First-principles data

The Pd<sub>i</sub> defect in PdF<sub>4</sub> (Fdd2) was studied in r2SCAN with HSE06 band edges (remark: further charges may be stable), where its no-phonon line energy for electron trapping by the defect in charge state +2 equals 1.91 eV, its Franck–Condon shift for electron capture at charge +2 equals 0.17 eV, its average vibrational quantum for electron capture by a centre of charge +2 equals 47 meV, its lower limit on the Huang–Rhys factor for electron capture by a center of charge +2 equals 3.7, its classical barrier for electron capture by multiphonon emission at a center of charge +2 equals 4.41 eV and its emission maximum assuming radiative electron capture by a center of charge +2 equals 1.74 eV. Within r2SCAN with HSE06 band edges, the Br<sub>Se</sub> defect in marcasite-type FeSe<sub>2</sub> (Pnnm) is found to have a ZPL for capture of a valence-band hole (initial charge state 0) of 0.86 eV, a lattice reorganization energy λ (h⁺ capture, initial q = 0) of 0.14 eV, a mean phonon energy of the q → q + 1 hole-capture transition with q = 0 of 29 meV, a lower bound on the Huang–Rhys factor S for hole capture in charge state 0 of 4.9, a ΔE<sub>b</sub> (classical, nonradiative hole capture, q = 0) of 0.89 eV and an E<sub>em</sub> (radiative h⁺ capture, initial charge 0) of 0.71 eV.